DFT results

[LDA] TiTeSe2S2 [P-1]: unit-cell volume = 264.0 Å³, number of atoms in the cell = 12, volume per atom = 22.00 Å³
[AM05] YIr3Si2 [P6/mmm]: unit-cell volume = 95.34 Å³, number of formula units Z = 1, volume per atom = 15.89 Å³